Simulation summary

Task: estimate the rev-vdW-DF2 result for triclinic Sb2S7 [P-1, #2].
Answer: V/N 25.8 Å³ per atom